First-principles data

* Na3AlF6 in No. 139: vdW-DF-cx unit cell volume (20 atoms) 292.9 Å³